DFT results

crystal  space group  theory  result
Sr2Zn2Sn  C2/m  r2SCAN  closest Zn–Zn contact distance 2.58 Å; Zn–Sn nearest-neighbor distance 2.79 Å; Sr–Zn nearest-neighbor distance 3.23 Å
Hg(NO3)I  Pnma  r2SCAN+rVV10  E above hull 0.0 meV per atom; cohesive energy of the solid 2.97 eV per atom; mass density 5.41 g/cc; formation energy with SOC -0.373 eV per atom